Calculated properties

At the r2SCAN level, SrCa2LaS4 (P2/m) shows a maximum ρλ over the transport axes of 35.3 ×10⁻¹⁶ Ω m².
According to r²SCAN+rVV10, CaZrSb (I4/mmm) has a maximum ρλ over the transport axes of 70.4 ×10⁻¹⁶ Ω m².
According to r²SCAN+U, Ni2O5Tl2 (P4/mmm) has a maximum ρλ over the transport axes of 193 ×10⁻¹⁶ Ω m².
At the r2SCAN level, As2Ir2Sr (I4/mmm) shows a maximum ρλ over the transport axes of 17.4 ×10⁻¹⁶ Ω m².
According to r2SCAN, Ag5MgSc4 (P4/mmm) has a maximum ρλ over the transport axes of 13.6 ×10⁻¹⁶ Ω m².
At the r2SCAN level, Au3Sc2 (I4/mmm) shows a maximum ρλ over the transport axes of 16.7 ×10⁻¹⁶ Ω m².
At the r2SCAN level, CaMgPd4Sn2 (R-3m) shows a maximum ρλ over the transport axes of 14.8 ×10⁻¹⁶ Ω m².
At the r2SCAN level, FeSi2Y2 (C2/m) shows a maximum ρλ over the transport axes of 75.5 ×10⁻¹⁶ Ω m².